Task: estimate the r²SCAN+rVV10 result for KSc2PS2 [R-3m].
Answer: cell volume V (hexagonal axes, Z = 3) 387.5 Å³ and volume per atom 21.53 Å³

Q: What does PBE give for Pb4SSeTe2 [P2/m]?
A: The cell volume V is 254.7 Å³ and the number of atoms in the cell is 8.

Q: What does r2SCAN give for Sc7HfZr4 [P2/m]?
A: The cell volume V is 281.8 Å³ and the number of atoms in the cell is 12.

Task: estimate the HSE06 result for chalcopyrite CdSnAs2 [I-42d].
Answer: cell volume V (16 atoms) 454.1 Å³

Q: What does MACE-MPA-0 (machine-learned potential) give for Cs<sub>3</sub>As<sub>5</sub>O<sub>9</sub> [P31m, No. 157]?
A: The cell volume V is 420.3 Å³ and the number of formula units Z is 1.

Q: What does PW91 give for RuSi<sub>2</sub> [Fm-3m, No. 225]?
A: The cell volume V (Z = 4) is 184.5 Å³ and the volume per atom is 15.38 Å³.

Task: estimate the r²SCAN+rVV10 result for CuGaBrCl<sub>3</sub> [P1, No. 1].
Answer: cell volume V 148.0 Å³ and number of atoms in the cell 6

Q: What does HSE06 give for Ti2NbMo3 [Pm]?
A: The cell volume V (Z = 1) is 95.93 Å³ and the volume per atom is 15.99 Å³.

Q: What does PBEsol give for ordered ZnS<sub>0.25</sub>Se<sub>0.5</sub>Te<sub>0.25</sub> [Pmm2, No. 25]?
A: The cell volume V (8 atoms) is 183.0 Å³ and the volume per atom is 22.88 Å³.

Q: What does PBEsol give for Cu<sub>2</sub>Ag<sub>3</sub>Sn [Cmmm, No. 65]?
A: The cell volume V is 190.6 Å³ and the number of atoms in the cell is 12.

Task: estimate the MACE-MPA-0 (machine-learned potential) result for In<sub>3</sub>Al<sub>2</sub>BP<sub>6</sub> [P3m1, No. 156].
Answer: cell volume V 265.8 Å³, number of atoms in the cell 12 and volume per atom 22.15 Å³

Task: estimate the r2SCAN result for ScZr<sub>3</sub>Sn [P-1, No. 2].
Answer: cell volume V 229.2 Å³ and number of formula units Z 2

Task: estimate the r²SCAN+SOC result for ordered Ba<sub>0.5</sub>Sr<sub>0.5</sub>ZnSi<sub>0.75</sub>Ge<sub>0.25</sub> [I4mm, No. 107].
Answer: cell volume V 592.2 Å³, number of atoms in the cell 24 and volume per atom 24.68 Å³

Task: estimate the PBEsol result for WTi2VC4 [Pmm2].
Answer: cell volume V 80.77 Å³ and number of formula units Z 1

Task: estimate the PET-OMat-S (machine-learned potential) result for hafnium monosulfide [I4<sub>1</sub>md, No. 109].
Answer: cell volume V 137.3 Å³ and number of atoms in the cell 8

Q: What does r2SCAN give for Ca9In10Ge12O48 [F222]?
A: The cell volume V (Z = 4) is 3966 Å³.

Q: What does r²SCAN+U give for Magnéli phase V<sub>5</sub>O<sub>9</sub> [P-1, No. 2]?
A: The cell volume V (28 atoms) is 284.2 Å³.

Task: estimate the r²SCAN+rVV10 result for Ca<sub>2</sub>YS<sub>3</sub> [P-3m1, No. 164].
Answer: cell volume V (6 atoms) 131.8 Å³

Q: What does r²SCAN+rVV10 give for LiCdAlF<sub>6</sub> [P-6c2, No. 188]?
A: The cell volume V is 201.1 Å³, the number of atoms in the cell is 18 and the volume per atom is 11.17 Å³.

Q: What does OFR2 give for AuGeSiP<sub>3</sub> [Cm, No. 8]?
A: The cell volume V (12 atoms) is 237.0 Å³ and the volume per atom is 19.75 Å³.

Q: What does r²SCAN+rVV10 give for PdTcCl<sub>6</sub> [P-31c, No. 163]?
A: The cell volume V (16 atoms) is 377.3 Å³ and the volume per atom is 23.58 Å³.

Task: estimate the MACE-MPA-0 (machine-learned potential) result for ZrSi2-type hafnium disilicide.
Answer: cell volume V 193.4 Å³ and number of formula units Z 4

Q: What does r2SCAN give for ordered ScHf<sub>1.5</sub>Zr<sub>0.5</sub>C<sub>2</sub>N [Pmma, No. 51]?
A: The cell volume V (24 atoms) is 294.5 Å³ and the volume per atom is 12.27 Å³.

Q: What does EAM (force field) give for Al<sub>2</sub>Cu [P-3m1, No. 164]?
A: The cell volume V is 41.34 Å³, the number of atoms in the cell is 3 and the volume per atom is 13.78 Å³.